Simulation summary

| Compound | Symmetry | Theory | Electronic specific heat coefficient C_el/T [mJ/(mol K²)] |
|---|---|---|---|
| Au₃Ru | P-6m2, no. 187 | PBEsol+DMFT | 21.492 |